We ran HSE06 on KCaCrO4F (space group P2_1/c, monoclinic) and found that its computed smallest valence-to-conduction band separation at the same k-point is 4.61 eV.
When C4H4N2O10V4Zn (space group Cmcm) is calculated with r2SCAN+rVV10 shifted to the HSE06 gap, the refractive index along the a axis at 589 nm is 2.15, the refractive index along the b axis at 589 nm is 2.25 and the index of refraction along c at a wavelength of 589 nm is 2.89.
When LaOs2Al2B (space group P4/mmm, tetragonal) is calculated with optB88-vdW, the heat of formation is -0.52 eV/atom.
We ran r2SCAN on La2CeCuS5 (space group Cmc2_1, orthorhombic) and found that its N_5d(EF) of La in states/(eV·La atom) is 0.054, its N_4f(EF) of La in states/(eV·La atom) is 0.006, its N_5d(EF) of Ce in states/(eV·Ce atom) is 0.050, its N_4f(EF) of Ce in states/(eV·Ce atom) is 2.47, its N_3d(EF) of Cu in states/(eV·Cu atom) is 0.026 and its N_3p(EF) of S in states/(eV·S atom) is 0.006.